Simulation summary

Compound	Space group	Method	Result
C12H8Ag3N3O7	P-1	r²SCAN+rVV10	number of electrons in occupied 2p states per N atom 3.0; centroid of the occupied N 2p PDOS (E_VBM = 0) -6.11 eV; number of electrons in occupied 1s states per H atom 0.7; centroid of the occupied H 1s PDOS (E_VBM = 0) -6.62 eV
Pb2BiF11	Ibam	r²SCAN	number of electrons in occupied 6p states per Bi atom 0.9; centroid of the occupied Bi 6p PDOS (E_VBM = 0) -4.06 eV; number of electrons in occupied 2p states per F atom 5.6; centroid of the occupied F 2p PDOS (E_VBM = 0) -2.41 eV
monoclinic Sr2CoPtO6	P2_1/c, #14	r²SCAN+U	number of electrons in occupied 3d states per Co atom 6.8; normalized first moment of the occupied Co 3d projected density of states about EF -5.16 eV; number of electrons in occupied 5d states per Pt atom 7.3; normalized first moment of the occupied Pt 5d projected density of states about EF -4.69 eV; number of electrons in occupied 2p states per O atom 5.1; normalized first moment of the occupied O 2p projected density of states about EF -2.88 eV
monoclinic Ca3Ga2Sn4	C2/m, #12	r²SCAN	number of electrons in occupied 5p states per Sn atom 3.2; normalized first moment of the occupied Sn 5p projected density of states about EF -2.66 eV
V12PtAl3	Pmmm	r²SCAN	number of electrons in occupied 3d states per V atom 4.0; normalized first moment of the occupied V 3d projected density of states about EF -1.47 eV; number of electrons in occupied 5d states per Pt atom 8.7; normalized first moment of the occupied Pt 5d projected density of states about EF -4.92 eV; number of electrons in occupied 3p states per Al atom 2.6; normalized first moment of the occupied Al 3p projected density of states about EF -2.65 eV
YPaV2O8	I-4m2	r²SCAN	number of electrons in occupied 3d states per V atom 3.0; centroid of the occupied V 3d PDOS (E_VBM = 0) -5.06 eV; number of electrons in occupied 2p states per O atom 4.8; centroid of the occupied O 2p PDOS (E_VBM = 0) -5.29 eV
tetragonal PrOI	P4/nmm, #129	r²SCAN+rVV10	number of electrons in occupied 5d states per Pr atom 1.4; centroid of the occupied Pr 5d PDOS (E_VBM = 0) -2.55 eV; number of electrons in occupied 2p states per O atom 4.8; centroid of the occupied O 2p PDOS (E_VBM = 0) -2.21 eV; number of electrons in occupied 5p states per I atom 5.4; centroid of the occupied I 5p PDOS (E_VBM = 0) -1.23 eV
cubic CoIrGa2	Fm-3m, #225	r²SCAN	number of electrons in occupied 4p states per Ga atom 2.3; normalized first moment of the occupied Ga 4p projected density of states about EF -4.86 eV
monoclinic AgBr2	C2/m, #12	r²SCAN+rVV10	number of electrons in occupied 4d states per Ag atom 9.7; normalized first moment of the occupied Ag 4d projected density of states about EF -3.57 eV; number of electrons in occupied 4p states per Br atom 5.3; normalized first moment of the occupied Br 4p projected density of states about EF -2.58 eV
triclinic SrCaFe(PO4)2	P-1, #2	r²SCAN+U	number of electrons in occupied 3d states per Fe atom 6.2; centroid of the occupied Fe 3d PDOS (E_VBM = 0) -3.34 eV; number of electrons in occupied 3p states per P atom 1.0; centroid of the occupied P 3p PDOS (E_VBM = 0) -6.42 eV; number of electrons in occupied 2p states per O atom 5.1; centroid of the occupied O 2p PDOS (E_VBM = 0) -4.16 eV
triclinic C14H11BrN2O4	P-1, #2	r²SCAN+rVV10	number of electrons in occupied 2p states per C atom 2.7; centroid of the occupied C 2p PDOS (E_VBM = 0) -5.28 eV; number of electrons in occupied 1s states per H atom 0.7; centroid of the occupied H 1s PDOS (E_VBM = 0) -6.10 eV; number of electrons in occupied 2p states per O atom 4.4; centroid of the occupied O 2p PDOS (E_VBM = 0) -4.04 eV
orthorhombic Sr2FeAlO5	Cmc2_1, #36	r²SCAN+U	number of electrons in occupied 3d states per Fe atom 5.7; centroid of the occupied Fe 3d PDOS (E_VBM = 0) -5.39 eV; number of electrons in occupied 3p states per Al atom 0.7; centroid of the occupied Al 3p PDOS (E_VBM = 0) -3.62 eV; number of electrons in occupied 2p states per O atom 5.2; centroid of the occupied O 2p PDOS (E_VBM = 0) -2.16 eV